Computed values

When CuAl2(P2O7)2 (P2_1/c, #14) is calculated with r2SCAN+U, the Cu 3d orbital occupancy per atom is 9.2, the Cu 3d-band center vs. VBM (occupied states) is -3.37 eV, the Al 3p orbital occupancy per atom is 0.7, the Al 3p-band center vs. VBM (occupied states) is -5.63 eV, the P 3p orbital occupancy per atom is 1.1 and the P 3p-band center vs. VBM (occupied states) is -5.65 eV.
We ran r²SCAN on SrIrZn2 (R3m) (-3% biaxial strain in the (0001) plane) and found that its DOS within ~0.2 eV of E_F is 0.413 states/eV per atom, its ⟨v_F⟩ is 4.325 10⁵ m/s, its strain energy is 28.77 meV per atom and its half-trace of the in-plane stress tensor (compression negative) is -6.883 GPa.
When C11H8Cl2N2OS (P-1, #2) is calculated with r2SCAN+rVV10, the C 2p orbital occupancy per atom is 2.6, the C 2p-band center vs. VBM (occupied states) is -5.03 eV, the H 1s orbital occupancy per atom is 0.7, the H 1s-band center vs. VBM (occupied states) is -6.09 eV, the O 2p orbital occupancy per atom is 4.6 and the O 2p-band center vs. VBM (occupied states) is -3.38 eV.
When Mg7Si4O14(OH)2 (C2, #5) is calculated with r2SCAN+D4, the isotropic modulus of rigidity is 98.4 GPa, the tensile modulus (isotropic) is 242 GPa and the isotropic Poisson's ratio is 0.230.
When ordered Ge0.5Si0.5 (C2/m, #12) is calculated with r²SCAN, the elastic tensor component C11 is 135 GPa, the elastic tensor component C12 is 42.9 GPa, the elastic tensor component C13 is 52.7 GPa, the elastic tensor component C22 is 167 GPa, the elastic tensor component C23 is 25.3 GPa and the elastic tensor component C33 is 166 GPa.
When FeP2TeO8 (P-1, #2) is calculated with r2SCAN+U, the elastic tensor component C45 is -4.5 GPa, the elastic tensor component C46 is -3.0 GPa and the elastic tensor component C56 is -1.5 GPa.
When TaNi4B2 (Cmmm, #65) is calculated with r²SCAN, the elastic tensor component C44 is 155 GPa, the elastic tensor component C55 is 202 GPa and the elastic tensor component C66 is 154 GPa.
We ran r2SCAN+rVV10 with HSE06 band edges on a Pr_Zn center in ordered Mg0.5Zn0.5Se (Cm, #8) (Wyckoff site 2a, x = 0.49, y = 0, z = 0.49) (remark: further charges may be stable; 4f levels left out) and found that its trap level E_t − E_v (+/−) is 2.89 eV and its trap depth E_c − E_t (+/−) is 0.11 eV.
When SrFe(SeO4)2 (P-1, #2) is calculated with HSE, the calculated band-gap energy is 2.71 eV.
When Pt2Ga3 on c-BN(110) is calculated with r²SCAN, the γ_int is 3.73 J m-2.
When BaGe(BO3)2 (R-3, #148) (calculated at 300 K) is calculated with r²SCAN, the median speed of heat-carrying phonons along the lowest-κ direction is 2.0 km s⁻¹ and the median τ of heat-carrying phonons along the direction of lowest κ is 18 ps.
We ran HSE on Rb3Ac3NpSe8 (R-3m, #166) and found that its calculated direct gap E_g^dir is 2.58 eV.